Computed values

crystal; symmetry; functional; result
C14H20O3S; C2; r²SCAN+rVV10; "energy above hull 171 meV/atom; cohesive energy 4.58 eV/atom; density 1.31 g/cm³"
Li2CuPuCl8; P-1; r²SCAN+rVV10; "energy above hull 60 meV/atom; cohesive energy 3.54 eV/atom; density 3.65 g/cm³; formation energy with spin-orbit coupling -1.754 eV/atom"
KTl2BSe3; P21/m; r²SCAN+rVV10; "energy above hull 9 meV/atom; cohesive energy 3.48 eV/atom; density 6.02 g/cm³; formation energy with spin-orbit coupling -0.578 eV/atom"
InSn4As5; R3m; r²SCAN+rVV10; "energy above hull 106 meV/atom; cohesive energy 3.22 eV/atom; density 4.98 g/cm³; formation energy with spin-orbit coupling -0.039 eV/atom"
KNp(AsO4)2; C2/m; r²SCAN+U; "energy above hull 17 meV/atom; density 4.46 g/cm³"
Cd5MnBr12; C2/m; r²SCAN+U+rVV10; "energy above hull 1 meV/atom; density 5.11 g/cm³"
Zn4Ni5Te3O18; C2/c; r²SCAN+U; "energy above hull 6 meV/atom; density 6.20 g/cm³; formation energy with spin-orbit coupling -1.382 eV/atom"
C18H16N2; P-1; r²SCAN+rVV10; "energy above hull 180 meV/atom; cohesive energy 5.15 eV/atom; density 1.38 g/cm³"
CePuCl6; P-6; r²SCAN+U; "energy above hull 1 meV/atom; density 4.76 g/cm³"
C4H6CaN6O8P2; P21/c; r²SCAN+rVV10; "energy above hull 66 meV/atom; cohesive energy 5.10 eV/atom; density 2.03 g/cm³"
CuFeRhS4; P4122; r2SCAN; "energy above hull 31 meV/atom; cohesive energy 4.21 eV/atom; density 5.08 g/cm³"
KBaGdMo3O12; C2; r2SCAN; "energy above hull 0.0 meV/atom; cohesive energy 5.88 eV/atom; density 4.96 g/cm³"
HfTi2Ni4Sb4; I-42m; r2SCAN; "energy above hull 6 meV/atom; cohesive energy 4.68 eV/atom; density 8.00 g/cm³; formation energy with spin-orbit coupling -0.634 eV/atom"
NaBi2FeO6; R3; r²SCAN+U; "energy above hull 27 meV/atom; density 7.30 g/cm³; formation energy with spin-orbit coupling -1.330 eV/atom"
CsUTe2; P63/mmc; r²SCAN+rVV10; "energy above hull 0.0 meV/atom; cohesive energy 4.21 eV/atom; density 6.29 g/cm³"
BaSn2P2; P42mc; r²SCAN+rVV10; "energy above hull 55 meV/atom; cohesive energy 3.81 eV/atom; density 4.88 g/cm³; formation energy with spin-orbit coupling -0.562 eV/atom"
LaCoF5; C2/c; r²SCAN+U; "energy above hull 106 meV/atom; density 4.24 g/cm³"
NaCu2NpCl8; P-1; r²SCAN+rVV10; "energy above hull 39 meV/atom; cohesive energy 3.63 eV/atom; density 3.71 g/cm³; formation energy with spin-orbit coupling -1.563 eV/atom"
Ba9Sc2Si6O24; R-3; r2SCAN; "energy above hull 0.0 meV/atom; cohesive energy 6.32 eV/atom; density 5.03 g/cm³"
K2Ca2PoO6; C2/m; r2SCAN; "energy above hull 0.0 meV/atom; cohesive energy 4.31 eV/atom; density 4.10 g/cm³; formation energy with spin-orbit coupling -1.963 eV/atom"
BSe; R3m; r²SCAN+rVV10; "energy above hull 30 meV/atom; cohesive energy 4.71 eV/atom; density 4.58 g/cm³"
Hg2Mo2O7; P2/c; r2SCAN; "energy above hull 0.0 meV/atom; cohesive energy 4.55 eV/atom; density 6.98 g/cm³; formation energy with spin-orbit coupling -1.631 eV/atom"
Cs8H5F3; R-3m; r²SCAN+rVV10; "energy above hull 8 meV/atom; cohesive energy 2.56 eV/atom; density 4.04 g/cm³"
NaGe2BO6; C2/c; r2SCAN; "energy above hull 38 meV/atom; cohesive energy 5.25 eV/atom; density 3.78 g/cm³"